First-principles data

NiRhAl2 in No. 160 by LDA -> cell volume V (hexagonal axes, Z = 3) 158.4 Å³
K3NaHg8 in No. 156 by PBE -> cell volume V 375.5 Å³, number of formula units Z 1, volume per atom 31.29 Å³
RbMoF6 in No. 148 by PET-OMat-S (machine-learned potential) -> unit-cell volume (hexagonal axes, 24 atoms) 421.9 Å³
Li2ZrTeO6 in R3 by HSE06 -> unit cell volume (hexagonal axes) 319.5 Å³, number of atoms in the cell 30, volume per atom 10.65 Å³